{"formula": "tetragonal As4 Cd1 In2 Si1", "sg": "I-42m", "case": "temp. 300 K", "xc": "r2SCAN+rVV10", "median mean free path Λ of thermal energy carriers [nm]": 200, "median group velocity of heat-carrying phonons [km s⁻¹]": 2.2, "median heat-carrier lifetime [ps]": 85}
{"formula": "hexagonal Cu1 S7 Si1 Y3", "sg": "P63", "case": "temp. 600 K", "xc": "r²SCAN", "median mean free path Λ of thermal energy carriers [nm]": 16, "median group velocity of heat-carrying phonons [km s⁻¹]": 2.8, "median heat-carrier lifetime [ps]": 5.0}
{"formula": "SrMg3TiN4", "sg": "Cm", "case": "at 600 K", "xc": "r²SCAN", "median mean free path Λ of thermal energy carriers [nm]": 6.5, "median group velocity of heat-carrying phonons [km s⁻¹]": 3.2, "median heat-carrier lifetime [ps]": 2.4}
{"formula": "CoAl3O6", "sg": "R3", "case": "at 600 K", "xc": "r2SCAN+U", "median mean free path Λ of thermal energy carriers [nm]": 25, "median group velocity of heat-carrying phonons [km s⁻¹]": 5.7, "median heat-carrier lifetime [ps]": 3.8}
{"formula": "stibivanite (VSb2O5)", "sg": "C2/c", "case": "temp. 300 K", "xc": "r2SCAN+U", "median mean free path Λ of thermal energy carriers [nm]": 15, "median group velocity of heat-carrying phonons [km s⁻¹]": 2.1, "median heat-carrier lifetime [ps]": 7.6}
{"formula": "NbPd2", "sg": "Immm", "case": "at 300 K", "xc": "r²SCAN", "median mean free path Λ of thermal energy carriers [nm]": 15, "median group velocity of heat-carrying phonons [km s⁻¹]": 2.1, "median heat-carrier lifetime [ps]": 8.1}
{"formula": "rhombohedral Bi2 Li4 Sr1", "sg": "R-3m", "case": "temp. 300 K", "xc": "r²SCAN", "median mean free path Λ of thermal energy carriers [nm]": 33, "median group velocity of heat-carrying phonons [km s⁻¹]": 1.8, "median heat-carrier lifetime [ps]": 18}
{"formula": "orthorhombic Si4 Ti5", "sg": "Pnma", "case": "temp. 300 K", "xc": "r²SCAN", "median mean free path Λ of thermal energy carriers [nm]": 50, "median group velocity of heat-carrying phonons [km s⁻¹]": 4.4, "median heat-carrier lifetime [ps]": 10}
{"formula": "monoclinic Ca2 Ga1 O6 Sb1", "sg": "P21/c", "case": "temp. 600 K", "xc": "r²SCAN", "median mean free path Λ of thermal energy carriers [nm]": 13, "median group velocity of heat-carrying phonons [km s⁻¹]": 3.8, "median heat-carrier lifetime [ps]": 2.9}
{"formula": "monoclinic Na3 O4 Ru1", "sg": "C2/m", "case": "temp. 600 K", "xc": "r²SCAN", "median mean free path Λ of thermal energy carriers [nm]": 4.8, "median group velocity of heat-carrying phonons [km s⁻¹]": 3.0, "median heat-carrier lifetime [ps]": 1.5}
{"formula": "rhombohedral Mn3 P1 Se8", "sg": "R-3m", "case": "temp. 600 K", "xc": "r2SCAN+rVV10", "median mean free path Λ of thermal energy carriers [nm]": 37, "median group velocity of heat-carrying phonons [km s⁻¹]": 2.4, "median heat-carrier lifetime [ps]": 12}
{"formula": "monoclinic B1 Cu1 S1 Se1", "sg": "Cc", "case": "temp. 600 K", "xc": "r²SCAN", "median mean free path Λ of thermal energy carriers [nm]": 57, "median group velocity of heat-carrying phonons [km s⁻¹]": 3.2, "median heat-carrier lifetime [ps]": 16}
{"formula": "rhombohedral Ca1 Cs4 F12 Mg3", "sg": "R-3m", "case": "temp. 300 K", "xc": "r²SCAN", "median mean free path Λ of thermal energy carriers [nm]": 24, "median group velocity of heat-carrying phonons [km s⁻¹]": 2.2, "median heat-carrier lifetime [ps]": 9.6}
{"formula": "Rh3VS4", "sg": "P-43m", "case": "at 600 K", "xc": "r²SCAN", "median mean free path Λ of thermal energy carriers [nm]": 9.5, "median group velocity of heat-carrying phonons [km s⁻¹]": 2.7, "median heat-carrier lifetime [ps]": 3.2}
{"formula": "orthorhombic Ba3 Fe1 S5", "sg": "Pnma", "case": "temp. 300 K", "xc": "r2SCAN+rVV10", "median mean free path Λ of thermal energy carriers [nm]": 8.7, "median group velocity of heat-carrying phonons [km s⁻¹]": 2.0, "median heat-carrier lifetime [ps]": 3.8}
{"formula": "tetragonal Cu2 Hg1 O4", "sg": "I41/a", "case": "temp. 300 K", "xc": "r²SCAN", "median mean free path Λ of thermal energy carriers [nm]": 40, "median group velocity of heat-carrying phonons [km s⁻¹]": 2.2, "median heat-carrier lifetime [ps]": 16}
{"formula": "orthorhombic sodium tetrachlorocobaltate", "sg": "Pnma", "case": "temp. 300 K", "xc": "r2SCAN+U", "median mean free path Λ of thermal energy carriers [nm]": 14, "median group velocity of heat-carrying phonons [km s⁻¹]": 1.7, "median heat-carrier lifetime [ps]": 6.4}
{"formula": "monoclinic Hf2 S6 Zr1", "sg": "C2/m", "case": "temp. 300 K", "xc": "r2SCAN+rVV10", "median mean free path Λ of thermal energy carriers [nm]": 120, "median group velocity of heat-carrying phonons [km s⁻¹]": 3.1, "median heat-carrier lifetime [ps]": 44}
{"formula": "LiCoAsO4", "sg": "Pnma", "case": "at 300 K", "xc": "r2SCAN+U", "median mean free path Λ of thermal energy carriers [nm]": 13, "median group velocity of heat-carrying phonons [km s⁻¹]": 2.9, "median heat-carrier lifetime [ps]": 3.9}
{"formula": "Ba4AgAuO6", "sg": "Cmcm", "case": "at 300 K", "xc": "r²SCAN", "median mean free path Λ of thermal energy carriers [nm]": 35, "median group velocity of heat-carrying phonons [km s⁻¹]": 2.1, "median heat-carrier lifetime [ps]": 12}